Calculated properties

## SrB4O7 (Pmn21), (100) slab, terminated by a half layer of SrO, with B beneath
r2SCAN results
energy of occupied surface states above the valence band maximum: 0.18 eV
direction-averaged surface stress (tensile positive): -1.5 N/m

## Ba2Pd(PO4)2 (C2/m), (11-1) surface, ending in O over P, O, O, O and Ba
r2SCAN results
energy of occupied surface states above the valence band maximum: 0.64 eV
direction-averaged surface stress (tensile positive): 0.2 N/m

## Mg5ZnO6 (C2/m), (10-1) slab, Mg5ZnO6-terminated, with Mg5ZnO6 beneath
r2SCAN results
energy of occupied surface states above the valence band maximum: 0.12 eV
E_CBM − ESS (lowest unoccupied surface state): 0.76 eV
direction-averaged surface stress (tensile positive): 3.6 N/m

## AgPO3 (P21/c), (001) slab, Ag-terminated, with O beneath
r2SCAN results
energy of occupied surface states above the valence band maximum: 0.12 eV
direction-averaged surface stress (tensile positive): -0.1 N/m

## CaScO(AsO4) (C2/c), (11-2) slab, O-terminated, with O and O beneath
r2SCAN results
energy of occupied surface states above the valence band maximum: 0.92 eV
direction-averaged surface stress (tensile positive): 0.3 N/m

## metavariscite-type InPO4·2H2O, (11-1) slab, terminated by a half layer of H, with H (out of O2H), 2 O (out of O2H), a half layer of H and 3 O beneath
r2SCAN results
energy of occupied surface states above the valence band maximum: 0.91 eV
E_CBM − ESS (lowest unoccupied surface state): 0.16 eV
direction-averaged surface stress (tensile positive): 1.0 N/m

## NiSO4 (Cmcm), (110) slab, O-terminated, with S and 2 O beneath
r2SCAN+U results
energy of occupied surface states above the valence band maximum: 0.93 eV
E_CBM − ESS (lowest unoccupied surface state): 0.24 eV
direction-averaged surface stress (tensile positive): 0.6 N/m

## MgPdO3 (R3c), (11-20) slab, O-terminated, with 2 O beneath
r2SCAN results
energy of occupied surface states above the valence band maximum: 0.68 eV
direction-averaged surface stress (tensile positive): 1.1 N/m

## SrSeO3 (Pnma), (100) slab, O-terminated, with Se beneath
r2SCAN results
energy of occupied surface states above the valence band maximum: 0.12 eV
direction-averaged surface stress (tensile positive): 0.9 N/m

## metavariscite AlPO4·2H2O, (10-1) slab, terminated by H (out of OH), with O (out of AlPO3H), H, O (out of OH), H (out of OH), O, AlPO2H (out of AlPO3H), OH, O (out of OH) and AlPO3H beneath
r2SCAN results
energy of occupied surface states above the valence band maximum: 0.35 eV
E_CBM − ESS (lowest unoccupied surface state): 0.22 eV
direction-averaged surface stress (tensile positive): 0.6 N/m

## double perovskite Sr2YTaO6, (010) slab, O-terminated, with O and SrO beneath
r2SCAN results
energy of occupied surface states above the valence band maximum: 0.61 eV
direction-averaged surface stress (tensile positive): 0.9 N/m